When Ni₅PdS₈ (F4̄3m, cubic) is calculated with r²SCAN, the magnetic moment on the palladium atom is -0.11 μB.
We ran r²SCAN on YbPd(CO₃)₂ (P1̄, triclinic) and found that its magnetic moment on the ytterbium atom is 0.62 μB and its magnetic moment on the palladium atom is -0.48 μB.
We ran r²SCAN+U on Ba₄CoTa₁₀O₃₀ (Imm2, orthorhombic) and found that its magnetic moment on the cobalt atom is 2.63 μB.
We ran r²SCAN+rVV10 on SrCuCrTe₃ (Cmcm, orthorhombic) and found that its magnetic moment on the copper atom is -0.05 μB and its magnetic moment on the chromium atom is 3.36 μB.
We ran r²SCAN on Sc6Co5Pt (Cmmm) and found that its magnetic moment on the platinum atom is 0.10 μB.
We ran r²SCAN+U on LiTl₂PuBr₆ (P2₁/c, monoclinic) and found that its magnetic moment on the plutonium atom is 4.80 μB.
When BaRhSbF (P4/nmm) is calculated with r²SCAN, the magnetic moment on the rhodium atom is 0.29 μB.
When Cu3FeCr8Se16 (P-4m2) is calculated with r²SCAN, the magnetic moment on the iron atom is -3.48 μB.
We ran r²SCAN+rVV10 on Rb₄Sc₃UTe₈ (R3̄m, rhombohedral) and found that its magnetic moment on the uranium atom is 2.74 μB.
We ran r²SCAN+rVV10 on Y5Au2Te2 (Cmce) and found that its magnetic moment on the gold atom is 0.03 μB.
We ran r²SCAN on BaEuAg₂P₂ (P3̄m1, trigonal) and found that its magnetic moment on the europium atom is 6.85 μB and its magnetic moment on the phosphorus atom is -0.03 μB.
We ran r²SCAN on Yb₆NpO₁₂ (R3̄, rhombohedral) and found that its magnetic moment on the ytterbium atom is 0.91 μB and its magnetic moment on the neptunium atom is 1.02 μB.
We ran r²SCAN+U on Ba₂CrNpO₆ (Fm3̄m, cubic) and found that its magnetic moment on the chromium atom is 2.45 μB and its magnetic moment on the neptunium atom is -1.76 μB.
We ran r²SCAN+rVV10 on CuMnSnTe₃ (P2₁/m, monoclinic) and found that its magnetic moment on the manganese atom is 4.22 μB and its magnetic moment on the tin atom is 0.05 μB.
We ran r²SCAN on Ti6MoCo5 (Cmmm) and found that its magnetic moment on the molybdenum atom is 0.06 μB.
We ran r²SCAN on Sr₃CaCu (Pm3̄m, cubic) and found that its magnetic moment on the calcium atom is 0.10 μB and its magnetic moment on the copper atom is -0.04 μB.
When Fr₂PuF₆ (P3̄m1, trigonal) is calculated with r²SCAN, the magnetic moment on the plutonium atom is 3.51 μB.
We ran r²SCAN+rVV10 on ReH₆Cl₁₂ (P1̄, triclinic) and found that its magnetic moment on the rhenium atom is 0.59 μB.
We ran r²SCAN on MgPdRh₂O₆ (Cmmm, orthorhombic) and found that its magnetic moment on the rhodium atom is 0.42 μB.
When Ba2ScGeO6 (Fm-3m) is calculated with r²SCAN, the magnetic moment on the oxygen atom is 0.16 μB.
When Cs₂NaCrAs₂ (Ibam, orthorhombic) is calculated with r²SCAN+rVV10, the magnetic moment on the chromium atom is 3.15 μB and the magnetic moment on the arsenic atom is -0.17 μB.
We ran r²SCAN+rVV10 on LiPuI₃ (P2₁/m, monoclinic) and found that its magnetic moment on the plutonium atom is 5.42 μB.
When LaNiO3 (Imma) is calculated with r²SCAN+U, the magnetic moment on the nickel atom is 1.19 μB.
We ran r²SCAN+U on KCuNiF₆ (Imma, orthorhombic) and found that its magnetic moment on the copper atom is 1.18 μB and its magnetic moment on the nickel atom is -1.64 μB.
We ran r²SCAN+rVV10 on RbZn₂NpCl₈ (R3̄, rhombohedral) and found that its magnetic moment on the neptunium atom is 3.70 μB.
When Sr₂MgReO₆ (C2/m, monoclinic) is calculated with r²SCAN, the magnetic moment on the rhenium atom is 0.47 μB.
We ran r²SCAN on Ni₃RuRh₃ (P6₃/m, hexagonal) and found that its magnetic moment on the nickel atom is 0.79 μB, its magnetic moment on the ruthenium atom is 0.08 μB and its magnetic moment on the rhodium atom is 0.31 μB.
We ran r²SCAN on CrFe2Ni (Cmm2) and found that its magnetic moment on the chromium atom is -0.30 μB and its magnetic moment on the nickel atom is 0.48 μB.
When Ba6AuP (P-31c) is calculated with r²SCAN, the magnetic moment on the gold atom is -0.08 μB.
We ran r²SCAN on V₄MnFe₃ (P4/mmm, tetragonal) and found that its magnetic moment on the manganese atom is 2.93 μB.
We ran r²SCAN+U+rVV10 on MnH₂Cl₂ (C2/m, monoclinic) and found that its magnetic moment on the manganese atom is 4.50 μB and its magnetic moment on the chlorine atom is 0.08 μB.
We ran r²SCAN on HfV₆Sn₆ (P6/mmm, hexagonal) and found that its magnetic moment on the hafnium atom is -0.06 μB.